Formula  Symmetry  Method  C16 [GPa]
Ag2MnAlSe4  I-4  r2SCAN+rVV10  -0.4